CuMnYGe2 [#119]
functional: r2SCAN
mean interband ε2 from 800 to 2500 nm: 24

V4CuLi3O12 [#5]
functional: r2SCAN+rVV10
magnetic moment: 0.00 μB per atom

ZnAg2SiS4 [#82]
functional: r2SCAN
density: 4.37 g/cm³
energy above competing phases: -16 meV/atom
cohesive energy: 3.57 eV/atom
experiment: ZnAg2SiS4 (monoclinic, Pc): density 4.366 g/cm³ (calculated from X-ray cell)

Ag2Pt2Sr5 [#64]
functional: r2SCAN
plasma frequency: 2.27 eV
rms Fermi velocity: 3.55 ×10⁵ m/s
resistivity times mean free path: 37.9 ×10⁻¹⁶ Ω m²
lowest plasma frequency: 2.03 eV
highest plasma frequency: 2.49 eV
resistivity times mean free path along best axis: 33.8 ×10⁻¹⁶ Ω m²

RuZrCaO6 [#163], at T = 300 K
functional: r2SCAN
cubic forces at classical thermal displacements percent of harmonic: 16
four phonon percent of heat carrying phonons scattering: 15
tunnelling percent of conductivity: 15

YScN2 [R-3m], neutral N vacancy, 28-atom cell, from the pure elements
functional: PET-OMat-S (machine-learned potential)
formation energy: 3.27 eV

ZnSc3O [#176]
functional: r2SCAN
interband ε2 (3 eV): 9.0
interband ε2 (5 eV): 6.3

Al4ZnPd [#141]
functional: r2SCAN
plasma frequency: 6.80 eV
rms Fermi velocity: 10.2 ×10⁵ m/s
resistivity times mean free path: 11.7 ×10⁻¹⁶ Ω m²
lowest plasma frequency: 6.69 eV
highest plasma frequency: 7.00 eV
resistivity times mean free path along best axis: 11.2 ×10⁻¹⁶ Ω m²